Computed values

Ra4BaThNb2O12 [C2/m, #12], no spin | DFT-HSE06 | calculated band gap 4.68 eV